First-principles data

crystal  symmetry  method  remark  ΔE_f [eV per atom]  expt.
Pb3 S2 Sn3 Te4  P4mm, no. 99  MACE-MPA-0 (machine-learned potential)  -  -0.37  -
copper silicide (Cu3Si)  Pmm2, no. 25  LDA  doubtful: it includes the strain energy of another functional's geometry  -0.05  Cu3Si (phase not stated): formation enthalpy -13.6 kJ/mol